Simulation summary

Crystal	Symmetry	Functional	Remark	Result
Lu₂NCl₂	P3̄m1	r2SCAN+rVV10	-	unit cell volume 94.10 Å³; number of atoms in the cell 5; volume per atom 18.82 Å³
Ba₂HgSe₂F₂	P4̄m2	PBEsol	-	unit cell volume (7 atoms) 169.6 Å³
K₂ThMo₃O₁₂	C2/c	r²SCAN	-	cell volume V (Z = 4) 1112 Å³
Sc₂CoSi₃	Cm	r²SCAN	-	unit cell volume (12 atoms) 183.1 Å³
Cu2SiSe3	P31	HSE06	-	cell volume V 757.4 Å³; number of formula units Z 6
V₄N₂AsSb	P6̄m2	r²SCAN	-	cell volume V 99.59 Å³; number of formula units Z 1
Cs₂PbMgF₆	Fm3̄m	PBE	-	unit-cell volume (40 atoms) 750.8 Å³
NaTlCuCl₆	C2	r2SCAN+U+rVV10	-	unit-cell volume (18 atoms) 435.6 Å³; volume per atom 24.20 Å³
Zn4AlGa3P4O4	P1	MACE-MPA-0 (machine-learned potential)	-	unit cell volume (16 atoms) 253.8 Å³; volume per atom 15.86 Å³
CrFe₅Ni₆	C2/m	MEAM (force field)	-	volume of the conventional unit cell (24 atoms) 275.4 Å³
Li₂HgPbTe₄	I4̄2m	PET-MAD-S 1.6 (machine-learned potential)	-	volume of the unit cell 538.5 Å³; number of formula units Z 2
YTi2InC	P4/mmm	rev-vdW-DF2	-	cell volume V 88.53 Å³; number of atoms in the cell 5
BaUTe4	C2/m	r²SCAN	doubtful	cell volume V 854.5 Å³; number of atoms in the cell 24
YNiZn4	P-6m2	r²SCAN	-	unit-cell volume (18 atoms) 287.5 Å³; volume per atom 15.97 Å³
ZnAl₂ZrN₄	Pm	PBEsol	-	volume of the conventional unit cell 95.55 Å³; number of formula units Z 1
ScAgTi₂O₆	I4̄2m	MACE-MPA-0 (machine-learned potential)	-	unit cell volume 221.9 Å³; number of atoms in the cell 20